First-principles data

Al on Si's site in Zn2Si2As3P (space group C2) was studied in HSE06, where its (-1/0) level relative to the valence band maximum equals 0.03 eV and its (-1/0) level's depth below the conduction band minimum equals 1.76 eV.
A (10-10) slab of Cs2S2O6 (cesium dithionate) (space group P63mc) (terminated by Cs (out of CsS2), with O, 2 O, 2 S (out of CsS2) and 2 O beneath, from the bulk band edges) was studied in r2SCAN, where its surface IP equals 5.82 eV.
NiRh3Ir12 (space group P4/mmm) was studied in r2SCAN + spin-orbit coupling, where its spin-only saturation magnetization μ₀M_s equals 0.11 T.
Fe2Ti4As3 (space group Amm2) was studied in r2SCAN, where its C11 equals 230 GPa, its C12 equals 105 GPa, its C13 equals 95.7 GPa, its C22 equals 230 GPa, its C23 equals 102 GPa and its C33 equals 275 GPa.
A neutral missing hafnium atom in Ni2Pd2TiZrHfAs4 (space group Pm) (44-site supercell) was studied in r2SCAN, where its average nearest-neighbor outward relaxation at the defect site equals -0.014 Å and its largest host-atom relaxation distance equals 0.116 Å.
Within HSE06, WPaPbO6 (space group P-31c) is found to have a computed minimum direct band gap of 1.09 eV.
C7H9Cl4Hg2NO (space group P-1) was studied in r2SCAN+rVV10, where its modulus of rigidity equals 4.8 GPa, its modulus of elasticity in tension equals 13.2 GPa, its transverse contraction ratio equals 0.36, its mass density equals 3.47 g/cm³, its bulk modulus (K) equals 15.8 GPa and its universal anisotropy index (5G_V/GR + KV/KR − 6) equals 2.8.
DyNaSe2 (space group R-3m) was studied in the study of doping limits (r2SCAN+rVV10, against HSE06's band edges), where its n-type doping limit below the conduction band minimum equals -0.48 eV, its p-type pinning energy relative to the VBM equals 0.21 eV and its max(n-type doping limit below CBM, p-type doping limit above VBM) equals 0.21 eV.
the (0001) kappa-phase Mo4Hf9Si surface (Mo-terminated, with 3 Hf beneath) was studied in r2SCAN, where its work function equals 3.46 eV.
MnCuAl (space group P4/nmm) was studied in PBEsol+DMFT, where its computed band gap Eg equals 0.00 eV.
Electrons in NaK3P2O6F2 (space group P-3m1) was studied in HSE06 + spin-orbit coupling, where its Seebeck coefficient α for a doping density of 1e+18/cm³ at 900 K equals -553 μV K⁻¹, its Seebeck coefficient α for a doping density of 1e+19/cm³ at 900 K equals -356 μV K⁻¹ and its Seebeck coefficient α for a doping density of 1e+20/cm³ at 900 K equals -171 μV K⁻¹.
La46Mg54 metallic glass was studied in r2SCAN (remark: a learned potential made the glass), where its ρ equals 4.240 g/cm³, its mean number of nearest neighbours equals 12.29, its average bond distance equals 3.502 Å and its formation energy equals -0.020 eV per atom.
A vanadium self-interstitial in beta-vanadium(V) oxide was studied in r2SCAN+rVV10 with HSE06 band edges, where its (+4/+5) level relative to the valence band maximum equals 2.02 eV and its (+4/+5) level's depth below the conduction band minimum equals 0.87 eV.
Within r2SCAN, AgCa3Sr4 (space group P4/mmm) is found to have an interstitial electron count per f.u. of 0.07.
Within r2SCAN shifted to the HSE06 gap, Sr2NaIO6 (space group P21/c) is found to have a direct absorption onset at α = 1 μm⁻¹ of 5.19 eV, a computed E_onset − Eg of 0.46 eV, a direct absorption onset at α = 10 μm⁻¹ of 5.77 eV, a direct absorption coefficient at 589 nm of 0.00 per μm and an ideal PCE at 0.5 μm absorber thickness (direct transitions only) of 0.0 %.
Within r2SCAN, Sm7VO4Se8 (space group Pbam) is found to have an occupation n_4p per Se atom of 4.7 and a band center ε_4p − E_VBM of occupied Se states of -2.54 eV.